Al<sub>3</sub>MnNi<sub>2</sub> (P4/mmm), substitutional Hg impurity at the Al site (Hg<sub>Al</sub>) (13-fold site), 1 out of 12 by r²SCAN+rVV10 -> density of states within about 0.4 eV of the Fermi level 0.456 states/eV per atom, spin polarisation near the Fermi level -4.88 %, net spin moment of the cell 12.52 μB, largest spin moment on one atom 3.329 μB
Hf<sub>2</sub>N<sub>4</sub>NbZr (R-3m), substitutional Sc impurity at the Zr site (Sc<sub>Zr</sub>), 1 out of 4 by DFT (PBEsol) (remark: doubtful) -> density of states within about 0.4 eV of the Fermi level 0.347 states/eV per atom
S<sub>2</sub>Se<sub>2</sub>Te<sub>3</sub>Zn<sub>7</sub> (C2/m) by DFT (PBEsol) -> density of states within about 0.4 eV of the Fermi level 0.220 states/eV per atom
Al<sub>4</sub>Ge<sub>4</sub>Sc<sub>3</sub>Y (Cm) by DFT (r2SCAN) -> density of states within about 0.4 eV of the Fermi level 0.307 states/eV per atom
Co<sub>5</sub>LaP<sub>3</sub> (Cmcm), substitutional Cl impurity at the P site (Cl<sub>P</sub>) (6-fold site), 1 out of 12 by DFT (r2SCAN) -> density of states within about 0.4 eV of the Fermi level 0.653 states/eV per atom
WGe5C6 (C222), on the lattice of WSi5C6 by hybrid DFT (HSE06) -> density of states within about 0.4 eV of the Fermi level 0.269 states/eV per atom
Al<sub>4</sub>Co<sub>5</sub>NiTi<sub>2</sub> (I4/mmm), uniaxial strain ∥ [001]: +0.5% by hybrid DFT (HSE06) -> density of states within about 0.4 eV of the Fermi level 0.446 states/eV per atom, energy relative to the unstrained cell 0.285 meV/atom, uniaxial stress, positive in tension 1.210 GPa
PdPt<sub>3</sub>Te<sub>8</sub> (C2/m) by DFT (PBEsol) -> density of states within about 0.4 eV of the Fermi level 0.404 states/eV per atom
CaO<sub>4</sub>Ti<sub>2</sub> (Cmcm) by SCAN+rVV10 -> density of states within about 0.4 eV of the Fermi level 0.419 states/eV per atom
Hf2TlC (P63/mmc) by r²SCAN+SOC (remark: doubtful) -> density of states within about 0.4 eV of the Fermi level 0.255 states/eV per atom
Ta4Mn (P-1) by v2-sregTM -> density of states within about 0.4 eV of the Fermi level 0.804 states/eV per atom
Ti3Pt2PdZn2Al (Amm2), Mn substituting for Ti (site 1 of 2), 11.1% Mn by optPBE-vdW -> density of states within about 0.4 eV of the Fermi level 0.701 states/eV per atom, spin polarisation near the Fermi level 3.55 %, net spin moment of the cell 1.703 μB, largest spin moment on one atom 3.388 μB
AlZnZr<sub>2</sub> (I4/mmm), substitutional Ga impurity at the Al site (Ga<sub>Al</sub>), 1 out of 8 by HISS -> density of states within about 0.4 eV of the Fermi level 0.566 states/eV per atom
CuGaGeZr (P4/nmm), neutral H in an interstitial position (H<sub>i</sub>), 32-atom supercell by DFT (r2SCAN) -> density of states within about 0.4 eV of the Fermi level 0.425 states/eV per atom
CuGaNSr (P4/nmm), neutral Sr monovacancy (V<sub>Sr</sub>), 32-atom supercell by hybrid DFT (HSE06) -> density of states within about 0.4 eV of the Fermi level 0.170 states/eV per atom
cubic Laves phase Cr<sub>2</sub>Ta, substitutional Mg impurity at the Ta site (Mg<sub>Ta</sub>), 1 out of 8 by MS1 -> density of states within about 0.4 eV of the Fermi level 0.722 states/eV per atom
NbW<sub>5</sub> (C2/m) by hybrid DFT (HSE06) -> density of states within about 0.4 eV of the Fermi level 0.304 states/eV per atom
Ni3Cd (I4/mmm), no spin by DFT (PBEsol) -> density of states within about 0.4 eV of the Fermi level 1.573 states/eV per atom, energy relative to the ferromagnetic start 10.70 meV per Ni atom
W2TiMoS8 (P3m1), V substituting for Mo, 1 in 4 by r²SCAN+D3(BJ) -> density of states within about 0.4 eV of the Fermi level 0.188 states/eV per atom
Al<sub>5</sub>RhZr (P4/mmm) by OFR2 -> density of states within about 0.4 eV of the Fermi level 0.311 states/eV per atom
Co<sub>5</sub>IrRu<sub>4</sub> (P3m1) by BEEF-vdW -> density of states within about 0.4 eV of the Fermi level 1.086 states/eV per atom, spin polarisation near the Fermi level -30.56 %, largest spin moment on one atom 1.731 μB
Ru5Pt2Si2Ge2 (P3m1) by SCAN -> density of states within about 0.4 eV of the Fermi level 0.713 states/eV per atom
SrPdSn2 (Pnma), on the lattice of BaPdSn2 by DFT (r2SCAN) (remark: doubtful) -> density of states within about 0.4 eV of the Fermi level 0.384 states/eV per atom
C<sub>6</sub>NbTi<sub>5</sub> (P2/m) by WC -> density of states within about 0.4 eV of the Fermi level 0.228 states/eV per atom